Computed values

DFT-r2SCAN run on Mg₂La₃Ge₄ (C2/m) finished: lightness in the CIE L*a*b* color space = 76, CIE 1976 a* coordinate = 0.00, b* value = -2, CIELAB chroma = 2